Calculated properties

- Cu2VGaO4 in P-6m2: MACE-MPA-0 (machine-learned potential) conventional cell volume 187.3 Å³, number of atoms in the cell 16
- WNbMo2 in Imm2: PBEsol conventional cell volume 127.2 Å³, number of atoms in the cell 8, volume per atom 15.90 Å³
- WPt5 intermetallic in P4/mmm: PET-OMat-S (machine-learned potential) conventional cell volume (Z = 1) 93.74 Å³, volume per atom 15.62 Å³
- HfPd2Cu intermetallic in P4/mmm: TM conventional cell volume (Z = 1) 60.63 Å³
- palladium platinum bromide (PdPtBr6) in R-3: HSE06 conventional cell volume (hexagonal axes) 621.9 Å³, number of formula units Z 3, volume per atom 25.91 Å³
- aluminum monotelluride in P63/mmc: r²SCAN+rVV10 conventional cell volume 251.4 Å³, number of formula units Z 4
- CuC2N2Se2 in P-1: PBE+D3(BJ) conventional cell volume (Z = 1) 129.1 Å³
- pentaniobium trisilicide in I4/mcm: r2SCAN conventional cell volume 515.2 Å³, number of formula units Z 4